| Crystal | Space group | Theory | Remark | Result | observed |
|---|---|---|---|---|---|
| VMoP2 | No. 164 | r2SCAN | metallic, and in good metals electrons carry most of the heat | electron thermal conductivity k_e at 300 K (WF law) 33 W/mK; B/G 1.38; v_l 7.99 km/s; shear wave velocity 4.85 km/s; average elastic wave velocity v_m 5.36 km/s; Debye temperature T_D 665 K; amorphous limit of the lattice thermal conductivity 1.7 W/mK | - |
| Y3Se2S2 | C2/m | r2SCAN+rVV10 | metallic, and in good metals electrons carry most of the heat | electronic contribution to the thermal conductivity (WF law, PBEsol, 300 K) 21 W/mK; B/G 1.54; v_l 4.83 km/s; shear wave velocity 2.85 km/s; average elastic wave velocity v_m 3.15 km/s; Debye temperature T_D 318 K; amorphous limit of the lattice thermal conductivity 0.67 W/mK | - |
| La2Ag3Zn | Cm | r2SCAN | metallic, and in good metals electrons carry most of the heat | electron thermal conductivity k_e at 300 K (WF law) 13 W/mK; B/G 3.43; v_l 3.24 km/s; shear wave velocity 1.48 km/s; average elastic wave velocity v_m 1.67 km/s; Debye temperature T_D 173 K; amorphous limit of the lattice thermal conductivity 0.42 W/mK | - |
| Ti3Mo2 | No. 166 | r2SCAN | metallic, and in good metals electrons carry most of the heat | electron thermal conductivity k_e at 300 K (WF law) 13 W/mK; B/G 2.69; v_l 5.87 km/s; shear wave velocity 2.93 km/s; average elastic wave velocity v_m 3.29 km/s; Debye temperature T_D 387 K; amorphous limit of the lattice thermal conductivity 1.0 W/mK | Ti0.6Mo0.4 (alloy, bcc (β), Im-3m): Debye temperature 365 K (calorimetric, low-temperature specific heat) |